DFT results

rVV10 run on As2O3 [C2, #5], atomically thin sheet, 2 layers thick finished: cleavage energy Ecl = 0.3 J/m²
r²SCAN+rVV10 shifted to the HSE06 gap run on gamma-AgI finished: refractive index n (λ → ∞) = 2.15, optical dielectric constant = 4.61, real part of the complex refractive index at 589 nm = 2.27, photon energy hν at the 1 per micron onset of direct absorption = 2.52 eV, computed blueshift of the absorption onset from the bandgap = 0.02 eV, photon energy hν at the 10 per micron onset of direct absorption = 3.85 eV [experiment: refractive index 2.22 (sphalerite, at 589 nm), electronic permittivity 4.72 (zinc blende)]
DFT-r2SCAN run on FeCoRhIr [Pmmm], 193Ir Mössbauer spectrum finished: δ(Ir) relative to metallic Ir = 0.58 mm/s
r²SCAN+SOC run on NbO2I [Pnma], electrons (remark: The undoped crystal's own electrons and holes change the coefficient by 10 μV/K or more up to 10¹⁸ per cm³ at 900 K, and the second set's often at heavier doping and lower temperature too. Those values hang on the gap, and on giving electrons and holes the same relaxation time. r2SCAN usually makes a gap too narrow. HSE06 gives these bands a gap of 1.67 eV) finished: thermopower at 600 K for a doping level of 1e+18 cm⁻³ = -633 uV/K, thermopower at 600 K for a doping level of 1e+19 cm⁻³ = -436 uV/K, thermopower at 600 K for a doping level of 1e+20 cm⁻³ = -252 uV/K, thermopower at 600 K for a doping level of 1e+21 cm⁻³ = -131 uV/K
DFT-r2SCAN run on Mg2PtAu [P4/mmm, #123] finished: computed E_gap with SO coupling = 0.00 eV
r²SCAN+U run on Cs2Mn(SO4)2·6H2O [P21/c], (010) surface, ending in O over OH, from the bulk band edges finished: surface ionization potential = 5.7 eV
r²SCAN+rVV10 run on FrInTe [Cmcm, #63] finished: Vzz(Te) = -25.8 ×10²¹ V/m², EFG asymmetry (Te) = 0.44
DFT-r2SCAN run on Au3Zn2Sn2 [C2/m, #12] finished: average QTAIM atomic volume of Au = 22.4 Å3, average QTAIM atomic volume of Zn = 12.1 Å3, average QTAIM atomic volume of Sn = 25.6 Å3
DFT-r2SCAN run on Al3BP3Sb [P3m1, #156], external pressure of 6 GPa finished: cell volume per atom = 19 Å³ per atom
PET-OMat-S (machine-learned potential) run on SrFe2Ga5 [Immm, #71] finished: compression modulus = 52 GPa
DFT-r2SCAN run on W2NiB2 [P4/mbm] finished: W 5d orbital occupancy per atom = 5.0, barycentre of the filled part of the W 5d band referenced to the Fermi energy = -4.04 eV, Ni 3d orbital occupancy per atom = 8.7, barycentre of the filled part of the Ni 3d band referenced to the Fermi energy = -2.87 eV, B 2p orbital occupancy per atom = 2.6, barycentre of the filled part of the B 2p band referenced to the Fermi energy = -5.47 eV
HSE06+SOC run on In0.375Ga0.625As0.8125Sb0.1875/AlAs1−xSbx (x = 0.9375) interface, coherently strained to (001)-oriented GaSb finished: barrier height for electrons going from the first layer to the second layer = 1.231 eV, barrier height for holes going from the first layer to the second layer = 0.185 eV, computed band gap of the first layer = 0.085 eV, computed band gap of the second layer = 1.502 eV